DFT results

Calculations on Mg2Ir6B (Fm-3m, #225) with r²SCAN yield an electrons per atom (filled shells, Ir 5d) of 8.1, a band centre from the Fermi level (filled shells, Ir 5d) of -3.00 eV, an electrons per atom (filled shells, B 2p) of 2.7 and a band centre from the Fermi level (filled shells, B 2p) of -5.48 eV.
Calculations on pyrochlore lanthanum hafnate (Fd-3m, #227) with r²SCAN yield an electrons per atom (filled shells, O 2p) of 4.9 and a band centre from the valence band top (filled shells, O 2p) of -1.77 eV.